Computed values

formula; space group; theory; r2SCAN isobaric heat capacity at room temperature [J/(mol K)]; observed
TaNb2AuC2S; R3m; r²SCAN, quasi-harmonic to first order, at constant pressure, with the electrons' part, if any; 144.9; -
sillenite-type Bi₁₂TiO₂₀; -; r²SCAN, quasi-harmonic to first order, at constant pressure, with the electrons' part, if any; 710; -
Lu₂BeC₂; No. 139; r²SCAN, quasi-harmonic to first order, at constant pressure, with the electrons' part, if any; 97.5; -
NiS; No. 198; r²SCAN, quasi-harmonic to first order, at constant pressure, with the electrons' part, if any; 46.0; NiS (γ, R3m): heat capacity = 11.26 cal/(mol K) (298 K)
K6ZnBi5; Pmmn; r²SCAN+rVV10, quasi-harmonic to first order, at constant pressure, with the electrons' part, if any; 305; -
Y₃In₂Ga₃O₁₂ garnet; -; r²SCAN, quasi-harmonic to first order, at constant pressure, with the electrons' part, if any; 392; -
α′-FeCo; -; r²SCAN, quasi-harmonic to first order, at constant pressure, with the electrons' part, if any; 45.8; -
Re₄Al₃; No. 139; r²SCAN, quasi-harmonic to first order, at constant pressure, with the electrons' part, if any; 158.2; -